Simulation summary

| Compound | Symmetry | System | Method | Remark | Result |
|---|---|---|---|---|---|
| monoclinic Ga2Se2S | Cc | - | r2SCAN meta-GGA | - | stiffness matrix element C46 -1.9 GPa |
| orthorhombic Li2GeO3 | Cmc21 | point defect Ge(Li) | r2SCAN with HSE06 band edges | further charges may be stable | E_ZPL (electron capture, initial charge +3) 3.08 eV; reorganisation energy λ for electron capture by a centre of charge +3 1.19 eV; mean energy of the phonons coupled to electron capture by a center of charge +3 41 meV; Huang–Rhys factor S (lower bound, electron capture, q = +3) 28.9; classical electron capture barrier for charge state +3 0.75 eV; PL band maximum ħω_max for radiative capture of a CBM electron in charge state +3 1.89 eV |